DFT results

Calculations on CaAg2Ge2 (space group #139) (under biaxial strain of +4.5% in the (001) plane, other dimensions fixed) with PET-OMAD-S (machine-learned potential) yield a strain energy of 32.98 meV/atom and an average in-plane stress (tensile positive) of 5.273 GPa. With r2SCAN with HSE06 band edges, we obtain for the HfOs/AlGaN2(000-1) interface (remark: this method failed its lab check) a φ_Bn of 1.63 eV and a φ_Bp of 2.55 eV. With r2SCAN, we obtain for CoPt2Ni8 (space group #12) (ε_biax = +0.5% in the (010) plane) a magnetic moment of 0.77 Bohr magnetons per atom. With HSE06, we obtain for Cs2Pb2Po(CO3)F2 (space group #187) a calculated minimum direct band gap of 1.52 eV. With r2SCAN, we obtain for YbOsB2 (space group Pnma) a density of states at the Fermi energy of 0.22 per eV per atom. With r2SCAN shifted to the HSE06 gap, we obtain for Rb4La3PuO8 (space group R-3m) an ordinary index n_o at 589 nm (E ⊥ c) of 1.99 and a refractive index n_c at 589 nm of 1.86. Calculations on LaCuO2(01-12) [R-3m] on LaCuOS(102) [P4/nmm] with r2SCAN+rVV10 yield a separation work of 1.12 J/m2, a shortest interfacial contact distance of 2.39 Å and an interface dipole barrier of -0.427 eV. Calculations on Zr2Ni2Be15 (space group #166) with r2SCAN yield a magnetic moment of 0.00 Bohr magnetons per atom. Calculations on an O vacancy defect (Vac_O) in rhombohedral perovskite BiAlO3 with HSE06 (remark: further charges may be stable) yield a trap level E_t − E_v (+2/0) of 2.85 eV, a trap depth E_c − E_t (+2/0) of 1.29 eV, a trap level E_t − E_v (0/-2) of 3.78 eV and a trap depth E_c − E_t (0/-2) of 0.36 eV. With HSE06, we obtain for CuAl3Sb2Te2 (space group #115) a calculated VBM–CBM gap of 1.62 eV. Calculations on antisite Bi on the Sr sublattice (Bi_Sr) in SrBi2O6 (space group #162) with r2SCAN with HSE06 band edges yield a trap level E_t − E_v (+1/0) of 2.72 eV and a trap depth E_c − E_t (+1/0) of 0.05 eV. With r2SCAN+rVV10, we obtain for amorphous silicon tantalum oxide (Ta/(Si+Ta) = 0.5) (remark: a learned potential made the glass) a high-frequency dielectric constant of 3.16 and a static dielectric constant ε_0 of 9.38. Calculations on the (01-15) surface of Fe6CoGe (space group R-3m) with r2SCAN yield a vacuum work function of 4.23 eV. Calculations on Tl2BaNbCl8 (space group P2/m) with r2SCAN+rVV10 yield a principal component of the electric field gradient at the niobium site of 4.69 ×10²¹ V/m², an asymmetry parameter η of the Nb EFG tensor of 0.10, an abs(C_Q) for Nb of 36.3 MHz and a highest-frequency Nb NQR line of 6.04 MHz. With PBEsol+DMFT at 600 K with a fixed double counting, we obtain for Cr3VS8 (space group #194) (double counting: fixed, bands: pbesol, kelvin: 600) a magnetic-ion character at the poorer band edge in DMFT, set to 0 if gapless or if a wide band determines the gap of 0.00 %. With r2SCAN, we obtain for Y3NiIr2In3 (space group #189) a shear modulus of 42.1 GPa, a modulus of elasticity of 112 GPa, a Poisson's ratio σ of 0.33, a calculated density of 9.42 g/cm³, a bulk modulus of elasticity of 110 GPa and an elastic anisotropy index Aᵁ of 0.57.